First-principles data

Cd5SeS4 [R3m], holes
functional: HSE06 with spin–orbit coupling
peak relaxation-time-normalized power factor at 300 K with S at least 100 μV K⁻¹ in absolute value: 2.5 ×10¹⁰ W/(m K² s)
peak relaxation-time-normalized power factor at 600 K with S at least 100 μV K⁻¹ in absolute value: 6.0 ×10¹⁰ W/(m K² s)

monoclinic KLiPO<sub>3</sub>F·H<sub>2</sub>O [P2<sub>1</sub>/c, monoclinic], electrons
functional: r2SCAN with spin–orbit coupling
max. power factor/τ (T = 300 K): 3.1 ×10¹⁰ W/(m K² s)
max. power factor/τ (T = 600 K): 8.8 ×10¹⁰ W/(m K² s)
max. power factor/τ (T = 900 K): 15 ×10¹⁰ W/(m K² s)

trigonal Bi<sub>4</sub>GeSe<sub>7</sub> [P-3m1, trigonal], electrons
functional: r2SCAN with spin–orbit coupling
remark: The undoped crystal's own electrons and holes change the coefficient by 10 μV/K or more up to 10¹⁸ per cm³ at 300 K, up to 10¹⁹ at 600 K and up to 10¹⁹ at 900 K, and the second set's often at heavier doping and lower temperature too. Those values hang on the gap, and on giving electrons and holes the same relaxation time. r2SCAN usually makes a gap too narrow. HSE06 gives these bands a gap of 0.23 eV
peak relaxation-time-normalized power factor at 600 K with S at least 100 μV K⁻¹ in absolute value: 4.4 ×10¹⁰ W/(m K² s)
peak relaxation-time-normalized power factor at 900 K with S at least 100 μV K⁻¹ in absolute value: 9.4 ×10¹⁰ W/(m K² s)

AgCuZrTe3 [C2/m], holes
functional: r2SCAN with spin–orbit coupling
remark: The undoped crystal's own electrons and holes change the coefficient by 10 μV/K or more up to 10¹⁸ per cm³ at 300 K, up to 10¹⁹ at 600 K and up to 10²⁰ at 900 K, and the second set's often at heavier doping and lower temperature too. Those values hang on the gap, and on giving electrons and holes the same relaxation time. r2SCAN usually makes a gap too narrow. HSE06 gives these bands a gap of 0.54 eV
max. power factor/τ (T = 300 K): 3.8 ×10¹⁰ W/(m K² s)
max. power factor/τ (T = 600 K): 13 ×10¹⁰ W/(m K² s)
max. power factor/τ (T = 900 K): 25 ×10¹⁰ W/(m K² s)

triclinic TaSbF<sub>10</sub> [P-1, triclinic], holes
functional: HSE06 with spin–orbit coupling
remark: The holes are so heavy that they may hop rather than move in bands, which the calculation assumes
max. power factor/τ (T = 300 K): 4.6 ×10¹⁰ W/(m K² s)
max. power factor/τ (T = 600 K): 6.0 ×10¹⁰ W/(m K² s)
max. power factor/τ (T = 900 K): 6.2 ×10¹⁰ W/(m K² s)

monoclinic TiSnO<sub>4</sub> [Cm, monoclinic], holes
functional: HSE06 with spin–orbit coupling
max. power factor/τ (T = 300 K): 5.1 ×10¹⁰ W/(m K² s)
max. power factor/τ (T = 600 K): 13 ×10¹⁰ W/(m K² s)
max. power factor/τ (T = 900 K): 22 ×10¹⁰ W/(m K² s)

CsAlO2 [Fd-3m], electrons
functional: r2SCAN with spin–orbit coupling
peak relaxation-time-normalized power factor at 300 K with S at least 100 μV K⁻¹ in absolute value: 2.5 ×10¹⁰ W/(m K² s)

Ge3Te2Se [P3m1], electrons
functional: r2SCAN with spin–orbit coupling
remark: The undoped crystal's own electrons and holes change the coefficient by 10 μV/K or more up to 10¹⁸ per cm³ at 600 K and up to 10¹⁹ at 900 K, and the second set's often at heavier doping and lower temperature too. Those values hang on the gap, and on giving electrons and holes the same relaxation time. r2SCAN usually makes a gap too narrow. HSE06 gives these bands a gap of 0.57 eV
max. power factor/τ (T = 600 K): 140 ×10¹⁰ W/(m K² s)

BaNb2V2O11 [R-3m], electrons
functional: HSE06 with spin–orbit coupling
peak relaxation-time-normalized power factor at 300 K with S at least 100 μV K⁻¹ in absolute value: 7.7 ×10¹⁰ W/(m K² s)

cubic Ba<sub>2</sub>DySbO<sub>6</sub> [Fm-3m, cubic], holes
functional: r2SCAN with spin–orbit coupling
max. power factor/τ (T = 300 K): 34 ×10¹⁰ W/(m K² s)
max. power factor/τ (T = 600 K): 58 ×10¹⁰ W/(m K² s)
max. power factor/τ (T = 900 K): 67 ×10¹⁰ W/(m K² s)

DyCuPb [P63mc], holes
functional: HSE06
max. power factor/τ (T = 300 K): 0.042 ×10¹⁰ W/(m K² s)
max. power factor/τ (T = 600 K): 0.23 ×10¹⁰ W/(m K² s)
max. power factor/τ (T = 900 K): 0.49 ×10¹⁰ W/(m K² s)

monoclinic BaSc<sub>2</sub>F<sub>8</sub> [C2/m, monoclinic], holes
functional: r2SCAN with spin–orbit coupling
remark: The holes are so heavy that they may hop rather than move in bands, which the calculation assumes
max. power factor/τ (T = 300 K): 8.4 ×10¹⁰ W/(m K² s)
max. power factor/τ (T = 600 K): 6.0 ×10¹⁰ W/(m K² s)
max. power factor/τ (T = 900 K): 4.9 ×10¹⁰ W/(m K² s)